[r2SCAN meta-GGA] HgCdS2 in P-4m2: volume of the unit cell = 103.2 Å³, number of formula units Z = 1
[r2SCAN meta-GGA] Nb2PbO6 in Pbcn: volume of the unit cell (Z = 4) = 493.2 Å³